Calculated properties

r2SCAN+rVV10 gives KRhH2F8 (space group P-1) an average partial charge on potassium by Bader partitioning of 0.92 e, an average partial charge on rhodium by Bader partitioning of 2.29 e, an average partial charge on hydrogen by Bader partitioning of 0.75 e and an average partial charge on fluorine by Bader partitioning of -0.59 e.

r2SCAN predicts that Y₆AlS₅ (space group C2/m) has an average partial charge on yttrium by Bader partitioning of 1.69 e, an average partial charge on aluminum by Bader partitioning of -1.93 e and an average partial charge on sulfur by Bader partitioning of -1.64 e.

r2SCAN predicts that MnAg₅Au₆ (space group Immm) has an average partial charge on manganese by Bader partitioning of 1.04 e, an average partial charge on silver by Bader partitioning of 0.18 e and an average partial charge on gold by Bader partitioning of -0.32 e.

r2SCAN predicts that Ni₂PdBi₄ (space group C2/m) has an average partial charge on nickel by Bader partitioning of -0.26 e, an average partial charge on palladium by Bader partitioning of -0.42 e and an average partial charge on bismuth by Bader partitioning of 0.23 e.

r2SCAN gives Hf₈Co₃Cu (space group C222) an average partial charge on hafnium by Bader partitioning of 0.89 e, an average partial charge on cobalt by Bader partitioning of -1.83 e and an average partial charge on copper by Bader partitioning of -1.61 e.

r2SCAN predicts that FrBeF3 (space group Pnma) has an average partial charge on francium by Bader partitioning of 0.95 e, an average partial charge on beryllium by Bader partitioning of 1.78 e and an average partial charge on fluorine by Bader partitioning of -0.91 e.

r2SCAN predicts that RhCu₄Zn₅ (space group P4/mmm) has an average partial charge on rhodium by Bader partitioning of -0.56 e, an average partial charge on copper by Bader partitioning of -0.15 e and an average partial charge on zinc by Bader partitioning of 0.23 e.

r2SCAN predicts that TcAl₄ (space group Cm) has an average partial charge on technetium by Bader partitioning of -4.46 e and an average partial charge on aluminum by Bader partitioning of 1.11 e.